Calculated properties

| Crystal | Symmetry | Method | Result |
|---|---|---|---|
| Ca3In2P4 | Pnnm, orthorhombic | DFT (PBEsol) | conventional cell volume 418.2 Å³; number of formula units Z 2 |
| Pd4Ni | I4/mmm, tetragonal | MACE-MPA-0 (machine-learned potential) | conventional cell volume 146.0 Å³; number of atoms in the cell 10 |
| CsBiW2O8 | P-3 | r2SCAN meta-GGA | conventional cell volume (12 atoms) 264.1 Å³ |
| SrMg3GeN4 | Cm | r2SCAN meta-GGA | conventional cell volume 236.2 Å³; number of formula units Z 2 |
| Cu3Au5In | Imm2, orthorhombic | SOGGA | conventional cell volume 277.8 Å³; number of atoms in the cell 18 |
| W4PtS10 | C2/m, monoclinic | rev-vdW-DF2 | conventional cell volume (Z = 2) 560.2 Å³ |
| LaAlSi | I41md, tetragonal | PET-OMat-S (machine-learned potential) | conventional cell volume (Z = 4) 275.2 Å³ |
| CoMnO2(BO3) | P21/c, monoclinic | r2SCAN+U | conventional cell volume 278.7 Å³; number of atoms in the cell 32 |
| Y2CuSe | Cmcm, orthorhombic | r2SCAN+rVV10 | conventional cell volume 364.8 Å³; number of formula units Z 4; volume per atom 22.80 Å³ |
| AgTe3 | Im-3m, cubic | r2SCAN+D4 | conventional cell volume 224.5 Å³; number of atoms in the cell 8 |
| VCo3Ga2 | P4/mmm | DFT (PBEsol) | conventional cell volume (6 atoms) 68.46 Å³ |
| V2PdCuS4 | P312 | DFT (PBEsol) | conventional cell volume (24 atoms) 364.7 Å³; volume per atom 15.20 Å³ |
| cadmium hafnate | Cmcm, orthorhombic | DFT-LDA | conventional cell volume 235.1 Å³; number of atoms in the cell 20 |
| Hf3S5Te | P3m1 | rev-vdW-DF2 | conventional cell volume (Z = 1) 208.4 Å³ |
| HfPtZn | P-62m, hexagonal | PET-OMat-S (machine-learned potential) | conventional cell volume (9 atoms) 155.8 Å³; volume per atom 17.31 Å³ |
| Ca2SnZrO6 | Fm-3m, cubic | MACE-MPA-0 (machine-learned potential) | conventional cell volume 557.2 Å³; number of atoms in the cell 40 |